CsIBr$_2$ [R$\bar{3}$m] | rev-vdW-DF2 | magnetic moment per formula unit: 0.00 μB
BaSrLuBiO$_6$ [Pc] | r2SCAN | magnetic moment per formula unit: 0.00 μB
CaMo4Au2 [P4mm] | r2SCAN | magnetic moment per formula unit: 0.00 μB
BaZn$_2$ [P6/mmm] | r²SCAN+rVV10 | magnetic moment per formula unit: 0.00 μB
Mn$_3$Ag$_2$ [I4/mmm] | WC (remark: another spin order may be lower) | magnetic moment per formula unit: 10.73 μB
Mg$_4$HgCd$_3$Zn$_4$As$_8$ [C2/c] | r2SCAN | magnetic moment per formula unit: 0.00 μB
Na$_7$Fe$_6$O$_{13}$ [R$\bar{3}$] | r²SCAN+U (remark: the magnetic order is undecided) | magnetic moment per formula unit: 1.00 μB
Y$_3$Ni$_7$Rh$_2$ [R$\bar{3}$m] | r2SCAN | magnetic moment per formula unit: 2.83 μB
Li6CuN3 [P2/c] | r2SCAN | magnetic moment per formula unit: 0.00 μB
Mg$_2$ZnF$_6$ [P4$_2$/mnm] | r2SCAN | magnetic moment per formula unit: 0.00 μB
TiAs [P6$_3$/mmc] | r2SCAN | magnetic moment per formula unit: 0.00 μB
Tl24PbZn7Cl40 [I-4m2] | HSEsol | magnetic moment per formula unit: 0.00 μB